Calculations on MgPb₃S₄ (space group R-3m, rhombohedral) with r²SCAN+rVV10 yield a magnetic moment of 0.00 μB per atom.
Calculations on N₂YZr₄ (space group R-3m, rhombohedral) with r²SCAN yield a magnetic moment of 0.00 μB per atom.